DFT results

* Sc4GeAs2S in P2/m: r2SCAN meta-GGA resistivity times mean free path along worst axis 62.3 ×10⁻¹⁶ Ω m²